Calculated properties

Calculations on WCrAlO<sub>6</sub> in P-31c with HSE06 hybrid DFT yield a highest Cr on-site moment magnitude within atom-centered spheres of 2.51 μB. With HSE06 hybrid DFT, we obtain for TlRuBr6 in C2/m a highest Ru on-site moment magnitude within atom-centered spheres of 0.79 μB. With HSE06 hybrid DFT, we obtain for Rh<sub>2</sub>PdZnO<sub>6</sub> in Cmmm a highest Rh on-site moment magnitude within atom-centered spheres of 0.45 μB and a highest Pd on-site moment magnitude within atom-centered spheres of 0.18 μB. Calculations on Mn7V5O16 in P21/c with HSE06 hybrid DFT yield a highest Mn on-site moment magnitude within atom-centered spheres of 4.04 μB and a highest V on-site moment magnitude within atom-centered spheres of 1.52 μB. Calculations on TlMn3(BO3)4 in C2 with HSE06 hybrid DFT yield a highest Mn on-site moment magnitude within atom-centered spheres of 3.34 μB. With HSE06 hybrid DFT, we obtain for Ga<sub>2</sub>CoTeO<sub>6</sub> in C2/c a highest Co on-site moment magnitude within atom-centered spheres of 2.60 μB. Calculations on TlRu2O8 in C2/m with HSE06 hybrid DFT yield a highest Ru on-site moment magnitude within atom-centered spheres of 0.21 μB. Calculations on CuCeCaS<sub>4</sub> in P2<sub>1</sub>/m with HSE06 hybrid DFT yield a highest Ce on-site moment magnitude within atom-centered spheres of 0.76 μB. With HSE06 hybrid DFT, we obtain for Co<sub>3</sub>CrP<sub>4</sub>O<sub>16</sub> in Pm a highest Co on-site moment magnitude within atom-centered spheres of 3.07 μB, a highest Cr on-site moment magnitude within atom-centered spheres of 2.41 μB and a highest O on-site moment magnitude within atom-centered spheres of 0.15 μB. Calculations on Co<sub>2</sub>Y<sub>2</sub>GeSiC in Cm with HSE06 hybrid DFT yield a highest Co on-site moment magnitude within atom-centered spheres of 1.36 μB. Calculations on TlPbVCl6 in P312 with HSE06 hybrid DFT yield a highest V on-site moment magnitude within atom-centered spheres of 1.76 μB. Calculations on Mn<sub>4</sub>Zn<sub>3</sub>YO<sub>12</sub> in Im-3 with HSE06 hybrid DFT yield a highest Mn on-site moment magnitude within atom-centered spheres of 2.92 μB. Calculations on CsCrF4 in P-62m with HSE06 hybrid DFT yield a highest Cr on-site moment magnitude within atom-centered spheres of 2.37 μB. With HSE06 hybrid DFT, we obtain for KCu<sub>2</sub>S<sub>2</sub>O<sub>10</sub>H<sub>2</sub> in C2/m a highest Cu on-site moment magnitude within atom-centered spheres of 0.77 μB. With HSE06 hybrid DFT, we obtain for URb<sub>2</sub>I<sub>2</sub>Cl<sub>4</sub> in I4/mmm a highest U on-site moment magnitude within atom-centered spheres of 1.86 μB. With HSE06 hybrid DFT, we obtain for TcMnBaO<sub>6</sub> in P312 a highest Mn on-site moment magnitude within atom-centered spheres of 2.63 μB and a highest Tc on-site moment magnitude within atom-centered spheres of 0.62 μB.